compound & symmetry & theory & computed V(dE_g/dV) [eV] & band gap pressure coefficient [meV per GPa] & computed hydrostatic deformation potential of the lowest direct gap (dE_g^dir/dlnV) [eV] \\
\hline
hexagonal SrNiO$_{3}$ & P6$_{3}$/mmc, No. 194 & r2SCAN+U & -0.18 & 1.7 & 0.15 \\